Simulation summary

r2SCAN+rVV10 with HSE06 band edges predicts that a Ca atom occupying a B lattice site in h-boron nitride in #194 (in the growth that favours it most) has a formation energy at the VBM for charge state +1 of 4.06 eV, a formation energy at the VBM for charge state 0 of 5.52 eV and a formation energy at the VBM for charge state -1 of 8.02 eV. r2SCAN+rVV10 with HSE06 band edges predicts that a Li atom occupying a Mg lattice site in MgCd4S5 in #82 (in the growth that favours it most) has a formation energy at the VBM for charge state +1 of 0.84 eV, a formation energy at the VBM for charge state 0 of 1.21 eV and a formation energy at the VBM for charge state -1 of 1.66 eV. r2SCAN with HSE06 band edges predicts that interstitial Zr in Ruddlesden-Popper Ba2ZrO4 in I4/mmm (in the growth that favours it most) (remark: further charges may be stable) has a formation energy at the VBM for charge state +4 of -9.35 eV and a formation energy at the VBM for charge state +3 of -5.42 eV. r2SCAN+rVV10 with HSE06 band edges gives a Br atom occupying a S lattice site in zinc phosphorus trisulfide (Zn2P2S6) in #12 (site 8j at 0.25 0.33 0.25, in the growth that favours it most) (remark: further charges may be stable) a formation energy at the VBM for charge state +1 of 0.00 eV, a formation energy at the VBM for charge state 0 of 1.89 eV and a formation energy at the VBM for charge state -1 of 3.58 eV. r2SCAN+rVV10 with HSE06 band edges predicts that N on O's site in alpha-SnO in P4/nmm (in the growth that favours it most) has a formation energy at the VBM for charge state 0 of 1.29 eV and a formation energy at the VBM for charge state -1 of 1.41 eV. r2SCAN+rVV10 with HSE06 band edges gives a C atom occupying a Bi lattice site in BaMgBiF in #129 (in the growth that favours it most) a formation energy at the VBM for charge state +1 of 2.87 eV, a formation energy at the VBM for charge state 0 of 2.24 eV and a formation energy at the VBM for charge state -1 of 2.93 eV. r2SCAN with HSE06 band edges predicts that Mg on Cu's site in AgCuGa2O4 in P-6m2 (in the growth that favours it most) has a formation energy at the VBM for charge state +1 of 1.52 eV and a formation energy at the VBM for charge state 0 of 3.10 eV. r2SCAN with HSE06 band edges predicts that a Mg atom occupying an Y lattice site in NaY(PO4)F in #12 (in the growth that favours it most) (remark: further charges may be stable) has a formation energy at the VBM for charge state 0 of 2.26 eV and a formation energy at the VBM for charge state -1 of 4.11 eV. r2SCAN+rVV10 with HSE06 band edges predicts that a Mo-site vacancy in 2H-molybdenum diselenide (in the growth that favours it most) has a formation energy at the VBM for charge state +2 of 4.08 eV, a formation energy at the VBM for charge state +1 of 3.74 eV, a formation energy at the VBM for charge state 0 of 3.81 eV, a formation energy at the VBM for charge state -1 of 4.26 eV, a formation energy at the VBM for charge state -2 of 5.24 eV and a formation energy at the VBM for charge state -3 of 6.47 eV. r2SCAN+rVV10 with HSE06 band edges gives a Se-site vacancy in Cu2CdGeTe2Se2 in #42 (in the growth that favours it most) (remark: further charges may be stable) a formation energy at the VBM for charge state 0 of 1.74 eV. r2SCAN with HSE06 band edges gives a Se-site vacancy in Ga2SiSe in #122 (in the growth that favours it most) (remark: further charges may be stable) a formation energy at the VBM for charge state +2 of 1.12 eV, a formation energy at the VBM for charge state +1 of 1.77 eV, a formation energy at the VBM for charge state 0 of 2.19 eV, a formation energy at the VBM for charge state -1 of 3.38 eV and a formation energy at the VBM for charge state -2 of 4.52 eV. r2SCAN+rVV10 with HSE06 band edges predicts that a Rb-site vacancy in Rb2SrThS4 in #10 (site 1a at 0 0 0, in the growth that favours it most) (remark: further charges may be stable) has a formation energy at the VBM for charge state +1 of 1.86 eV, a formation energy at the VBM for charge state 0 of 1.46 eV and a formation energy at the VBM for charge state -1 of 1.94 eV. r2SCAN with HSE06 band edges gives an O-site vacancy in Sr2CaO3 in #164 (site 2d at 1/3 2/3 0.85, in the growth that favours it most) (remark: further charges may be stable) a formation energy at the VBM for charge state +2 of -5.15 eV, a formation energy at the VBM for charge state +1 of -2.89 eV and a formation energy at the VBM for charge state 0 of 1.06 eV. r2SCAN with HSE06 band edges predicts that a F atom occupying a Se lattice site in CdZn4Se4S in #44 (site 4d at 0 0.3 0.27, in the growth that favours it most) has a formation energy at the VBM for charge state +1 of -0.15 eV and a formation energy at the VBM for charge state -1 of 3.90 eV. r2SCAN+rVV10 with HSE06 band edges predicts that a Bi-site vacancy in Bi2WO4(TeO3)2 in #15 (in the growth that favours it most) (remark: further charges may be stable) has a formation energy at the VBM for charge state +2 of 3.44 eV, a formation energy at the VBM for charge state +1 of 3.85 eV, a formation energy at the VBM for charge state 0 of 5.00 eV, a formation energy at the VBM for charge state -1 of 5.87 eV and a formation energy at the VBM for charge state -3 of 7.91 eV. r2SCAN with HSE06 band edges predicts that interstitial Tl in TlVO(SO4)2 in P212121 (in the growth that favours it most) (remark: further charges may be stable) has a formation energy at the VBM for charge state +1 of -1.39 eV and a formation energy at the VBM for charge state 0 of 0.49 eV.